First-principles data

[r2SCAN+D3(BJ)-ATM] Hf3Ta2C5 [C2/m, monoclinic], neutral hafnium vacancy (site 1 of 2), 30-atom cell: mean density of states in a window of roughly ±0.4 eV centred on E_F = 0.166 states/eV per atom